Calculated properties

When Pb2MnTeO6 [C2/m] is calculated with r2SCAN+U, the unit-cell volume is 266.8 Å³ and the number of formula units Z is 2.
We ran r²SCAN on Hf4NbC4 [I4/m] and found that its cell volume is 243.9 Å³ and its number of formula units Z is 2.
We ran HSE on gamma-Fe2SiO4 and found that its unit cell volume (56 atoms) is 557.8 Å³.
We ran GGA-PBEsol on SrPbSn2O6 [I-42m] and found that its volume of the conventional unit cell (Z = 2) is 267.3 Å³ and its volume per atom is 13.37 Å³.
We ran r²SCAN on Os2GeSi [P2_1] and found that its cell volume is 113.0 Å³, its number of formula units Z is 2 and its volume per atom is 14.12 Å³.
When Mn(PO4)F [P-1] is calculated with r2SCAN+U, the unit cell volume (14 atoms) is 156.1 Å³.
When ordered Cd0.5Zn0.5Te [P3m1] is calculated with PBE+D3(BJ), the unit cell volume is 125.5 Å³, the number of atoms in the cell is 4 and the volume per atom is 31.38 Å³.
We ran PET-OMat-S (machine-learned potential) on Sr3PbO4 [Amm2] and found that its volume of the unit cell (16 atoms) is 286.8 Å³ and its volume per atom is 17.92 Å³.
When TiNbSn4 [I4/mcm] is calculated with r²SCAN, the unit cell volume is 543.1 Å³ and the number of atoms in the cell is 24.
We ran GGA-PBEsol on CoGaSn [F-43m] and found that its cell volume V is 200.7 Å³, its number of formula units Z is 4 and its volume per atom is 16.72 Å³.
We ran r²SCAN on Na2Tl5Ag3Mg2Hg2S14 [P2_1] and found that its unit cell volume is 1450 Å³ and its number of atoms in the cell is 56.
We ran PET-MAD-S 1.6 (machine-learned potential) on Pt2B [Fddd] and found that its unit cell volume (48 atoms) is 632.6 Å³ and its volume per atom is 13.18 Å³.
When K2Cd2F2BrCl3 [Pm] is calculated with r²SCAN, the unit cell volume is 270.9 Å³ and the number of formula units Z is 1.
We ran r²SCAN on BaRuPdSb2 [P4/nmm] and found that its volume of the unit cell is 246.1 Å³ and its number of atoms in the cell is 10.
When Ge3Si2 [R-3m] is calculated with HSE, the unit cell volume (hexagonal axes) is 650.6 Å³ and the number of formula units Z is 6.
When La6PdIn2 [P-62m] is calculated with HSE, the unit cell volume is 290.5 Å³ and the number of atoms in the cell is 9.
When WNb4 [C2/m] is calculated with vdW-DF2, the volume of the unit cell is 187.1 Å³ and the number of atoms in the cell is 10.
We ran GGA-PBE on MgHfO3 [R3c] and found that its unit-cell volume (hexagonal axes, 30 atoms) is 347.3 Å³.
When ScHf4TaO12 [P2_1] is calculated with HSE, the volume of the unit cell is 407.9 Å³ and the number of formula units Z is 2.
When SiTa [I-4m2] is calculated with DFT-LDA, the cell volume V (4 atoms) is 64.28 Å³.
We ran PET-MAD-S 1.6+D3(BJ) (machine-learned potential) on Zr2SnSSe5 [Cm] and found that its conventional cell volume (Z = 2) is 455.2 Å³ and its volume per atom is 25.29 Å³.
We ran MACE-MPA-0+D3(BJ) (machine-learned potential) on ordered Hf0.75Zr0.25S0.5Se1.5 [P3m1] and found that its unit cell volume is 282.5 Å³, its number of atoms in the cell is 12 and its volume per atom is 23.54 Å³.
We ran r2SCAN+rVV10 on BaCu2Se2 [Pnma] and found that its volume of the unit cell (Z = 4) is 425.8 Å³.
We ran HISS+SOC on Cd3Ga2 [P-3m1] and found that its unit cell volume is 113.1 Å³ and its number of formula units Z is 1.